crystal, symmetry, method, result
LuN2Ti, #166, r2SCAN-L, "unit cell volume (hexagonal axes, 12 atoms) 134.9 Å³; volume per atom 11.24 Å³"
Cd2SSe, #156, Stillinger-Weber (force field), unit cell volume 104.9 Å³; number of formula units Z 1
MoO6Sc2, #150, r2SCAN+rVV10, unit cell volume 311.3 Å³; number of atoms in the cell 27; volume per atom 11.53 Å³
Fe3Mn2, #69, r2SCAN meta-GGA, unit cell volume 225.3 Å³; number of atoms in the cell 20
AsNa3Sb2Sr3, #189, HSE06 hybrid DFT, unit cell volume (Z = 1) 274.4 Å³; volume per atom 30.49 Å³
CrGaV6, #139, r2SCAN meta-GGA, unit cell volume (Z = 2) 208.6 Å³
As3BGa2, #36, DFT (PBEsol), unit cell volume (24 atoms) 464.3 Å³
Ir3Mg2Sb, #164, HSE06 hybrid DFT, unit cell volume (6 atoms) 91.15 Å³
F2K3O24S3Sr7V3, #143, HSE06 hybrid DFT, unit cell volume 651.8 Å³; number of atoms in the cell 42; volume per atom 15.52 Å³
KS, #194, Hartree-Fock, unit cell volume 273.0 Å³; number of atoms in the cell 8
Mg3O4Ta, #65, MACE-MPA-0 (machine-learned potential), unit cell volume 162.0 Å³; number of formula units Z 2
HfS2, #12, PET-MAD-S 1.6+D3(BJ) (machine-learned potential), unit cell volume 134.2 Å³; number of formula units Z 2
Sr2Rh4CuSb3, P-4m2, r2SCAN meta-GGA, unit cell volume (10 atoms) 209.4 Å³
MgAl2GeO6, R3, r2SCAN meta-GGA, unit cell volume (hexagonal axes) 270.6 Å³; number of formula units Z 3
AlCu4La2Zn3, #115, r2SCAN meta-GGA, unit cell volume (Z = 1) 182.5 Å³
GeSiCSn, Pmm2, PET-OMat-S (machine-learned potential), unit cell volume 75.29 Å³; number of formula units Z 1
Se3W, #191, SevenNet-l3i5 (machine-learned potential), unit cell volume (Z = 3) 371.0 Å³
Mo2Nb2S5Se, #6, DFT (PBE), unit cell volume 176.6 Å³; number of formula units Z 1
ordered W0.5Mo0.5Rh, #47, r2SCAN meta-GGA, unit cell volume 58.23 Å³; number of atoms in the cell 4; volume per atom 14.56 Å³
ordered Rb0.5K0.5C, #62, HSE06 hybrid DFT, unit cell volume (16 atoms) 410.3 Å³
Cs2Ag2SeTe, P-6m2, HSE06 hybrid DFT, unit cell volume 214.3 Å³; number of formula units Z 1; volume per atom 35.71 Å³
Co2HfSi2, I4/mmm, revPBE, unit cell volume 136.1 Å³; number of formula units Z 2; volume per atom 13.61 Å³
cubic O7P2Si, #205, B3LYP, unit cell volume 457.6 Å³; number of formula units Z 4
LN-type O3SnZn, -, r2SCAN meta-GGA, unit cell volume (hexagonal axes) 337.2 Å³; number of atoms in the cell 30; volume per atom 11.24 Å³